{"formula": "CuKS4Tb2", "sg": "Cmcm, No. 63", "xc": "r2SCAN", "volume of the conventional unit cell (Z = 4) [Å³]": 733.1, "volume per atom [Å³]": 22.91}
{"formula": "Ag2Pt3", "sg": "C2/m, No. 12", "xc": "EAM (force field)", "volume of the conventional unit cell [Å³]": 153.3, "number of atoms in the cell": 10}
{"formula": "ordered Hf0.2Zr0.4Ti0.4N", "sg": "Immm, No. 71", "xc": "PET-OMat-S (machine-learned potential)", "volume of the conventional unit cell [Å³]": 222.6, "number of atoms in the cell": 20}
{"formula": "Ba4Nb9O18Zr", "sg": "I4/mmm, No. 139", "xc": "r2SCAN", "volume of the conventional unit cell [Å³]": 865.3, "number of atoms in the cell": 64}
{"formula": "HgPd3", "sg": "Pm-3m, No. 221", "xc": "PET-OMAD-S (machine-learned potential)", "volume of the conventional unit cell (Z = 1) [Å³]": 62.62, "volume per atom [Å³]": 15.65}
{"formula": "LaN6NbTa2", "sg": "C2/m, No. 12", "xc": "r2SCAN", "volume of the conventional unit cell (Z = 4) [Å³]": 540.0}
{"formula": "SeTe4Zn5", "sg": "P3m1, No. 156", "xc": "r2SCAN", "volume of the conventional unit cell [Å³]": 548.2, "number of formula units Z": 2}
{"formula": "IrRh", "sg": "P4/mmm, No. 123", "xc": "PET-OMat-S (machine-learned potential)", "volume of the conventional unit cell (Z = 1) [Å³]": 28.51, "volume per atom [Å³]": 14.26}
{"formula": "FeNi3Pt4", "sg": "P-4m2, No. 115", "xc": "SevenNet-l3i5 (machine-learned potential)", "volume of the conventional unit cell [Å³]": 106.7, "number of formula units Z": 1, "volume per atom [Å³]": 13.33}
{"formula": "LaO8V2Y", "sg": "I-4m2, No. 119", "xc": "TM", "volume of the conventional unit cell (Z = 2) [Å³]": 342.2}
{"formula": "Fe3Mn", "sg": "P-6m2, No. 187", "xc": "MACE-MPA-0 (machine-learned potential)", "volume of the conventional unit cell [Å³]": 41.16, "number of formula units Z": 1, "volume per atom [Å³]": 10.29}
{"formula": "IrPbRhTi", "sg": "I-4m2, No. 119", "xc": "HSE12", "volume of the conventional unit cell [Å³]": 127.6, "number of atoms in the cell": 8}
{"formula": "LuN3W", "sg": "P2_1/m, No. 11", "xc": "LDA", "volume of the conventional unit cell (Z = 2) [Å³]": 140.8}
{"formula": "Y6Co2Zn", "sg": "Immm", "xc": "r2SCAN", "volume of the conventional unit cell (Z = 4) [Å³]": 895.0}
{"formula": "AsLi3", "sg": "P6_3/mmc, No. 194", "xc": "MACE-MPA-0 (machine-learned potential)", "volume of the conventional unit cell (8 atoms) [Å³]": 130.4}
{"formula": "AlN3Sc2", "sg": "C2/m, No. 12", "xc": "r2SCAN", "volume of the conventional unit cell [Å³]": 248.9, "number of atoms in the cell": 24, "volume per atom [Å³]": 10.37}